Computed values

| crystal | space group | method | Curie temperature [K] | mean field temperature [K] | Curie Weiss temperature [K] | magnon bandwidth [meV] |
|---|---|---|---|---|---|---|
| ZrCo2Pt | P4/mmm | r²SCAN | 430 | 672 | 672 | 685 |
| Sc$_{6}$GaAs$_{2}$ | P-62m | r²SCAN | 690 | 1010 | 980 | 1060 |